Computed values

urea (CH4ON2) / at 0 K, r2SCAN+rVV10 / max. clamped EO coefficient rij: 0.43 pm/V / highest clamped EO figure of merit n³r: 1.5 pm/V / best-direction ratio of clamped n³r to the dielectric constant along the field: 0.46 pm/V